Calculated properties

When amorphous SiO2-B2O3-ZnO (molar ratio 44:19:36.9) is calculated with DFT (r2SCAN) (remark: a learned potential made the glass), the static k value is 5.52.
We ran DFT (r2SCAN) on amorphous Si0.74Al0.19Sr0.07O0.86N0.65 (remark: a learned potential made the glass) and found that its static k value is 7.586.